r²SCAN predicts that Ti₂CuSb₃ [P-4m2] has a plasma energy of 3.50 eV, an rms Fermi velocity ⟨v_F²⟩^(1/2) of 3.88 ×10⁵ m/s, a ρλ of 17.4 ×10⁻¹⁶ Ω m², a ħω_p,min of 1.75 eV, a largest intraband plasma frequency of 4.10 eV and a ρλ along the most favorable axis of 13.2 ×10⁻¹⁶ Ω m². r²SCAN gives MnPd₈Zn₂ [C2/m] a plasma energy of 3.37 eV, an rms Fermi velocity ⟨v_F²⟩^(1/2) of 3.69 ×10⁵ m/s, a ρλ of 19.2 ×10⁻¹⁶ Ω m², a ħω_p,min of 2.97 eV, a largest intraband plasma frequency of 3.92 eV and a ρλ along the most favorable axis of 15.5 ×10⁻¹⁶ Ω m².